Computed values

Q: What does G₀W₀@r²SCAN give for ZnVAs2S6 (space group C2) (start: r²SCAN)?
A: The Eg (G0W0/r2SCAN) is 0.99 eV, the spin-conserving Eg^dir (G0W0/r²SCAN) is 1.09 eV, the CBM exchange splitting ΔEex (G₀W₀/r²SCAN) is 0.00 eV and the energy separation between the spin-up and spin-down valence band maxima in single-shot GW starting from r2SCAN is 0.00 eV.

Task: estimate the G₀W₀@r²SCAN result for CaLa2CoO6 (space group R-3) (start: r²SCAN).
Answer: Eg (G0W0/r2SCAN) 1.49 eV, spin-conserving Eg^dir (G0W0/r²SCAN) 1.54 eV, CBM exchange splitting ΔEex (G₀W₀/r²SCAN) 1.19 eV and energy separation between the spin-up and spin-down valence band maxima in single-shot GW starting from r2SCAN 0.63 eV

Task: estimate the G₀W₀@r²SCAN result for YMoO3 (space group Pnma) (start: r²SCAN).
Answer: Eg (G0W0/r2SCAN) 2.44 eV, spin-conserving Eg^dir (G0W0/r²SCAN) 2.44 eV, CBM exchange splitting ΔEex (G₀W₀/r²SCAN) 0.00 eV and energy separation between the spin-up and spin-down valence band maxima in single-shot GW starting from r2SCAN 0.00 eV

Task: estimate the G₀W₀@r²SCAN result for CoRh2O4 (space group Fd-3m) (start: r²SCAN).
Answer: Eg (G0W0/r2SCAN) 1.87 eV, spin-conserving Eg^dir (G0W0/r²SCAN) 1.90 eV, CBM exchange splitting ΔEex (G₀W₀/r²SCAN) 0.00 eV and energy separation between the spin-up and spin-down valence band maxima in single-shot GW starting from r2SCAN 0.00 eV